Computed values

When Sr2FeScO5 (Cmc2_1) (evaluated at temperature T = 600 K) is calculated with r2SCAN+U, the lattice thermal conductivity along the a axis is 3.3 W/m·K, the κ_lat (b axis) is 1.9 W/m·K and the c-axis lattice thermal conductivity is 1.8 W/m·K.
We ran r2SCAN+rVV10 on YBiTe3 (R3m) (evaluated at temperature T = 300 K) and found that its lattice thermal conductivity along the a axis is 2.9 W/m·K, its κ_lat (b axis) is 2.9 W/m·K and its c-axis lattice thermal conductivity is 0.94 W/m·K.
When MgHgSe2 (P-4m2) (evaluated at temperature T = 300 K) is calculated with r2SCAN+rVV10, the phonon thermal conductivity is 1.2 W/m·K, the lattice contribution to thermal conductivity in the isotopically pure limit is 1.3 W/m·K, the lattice contribution to the thermal conductivity with 100 nm grains is 1.0 W/m·K, the phononic thermal diffusivity is 0.87 mm²/s, the isochoric volumetric heat capacity is 1.43 MJ/(m³ K) and the heat-capacity-weighted mean anharmonic linewidth relative to frequency (%) is 6.6.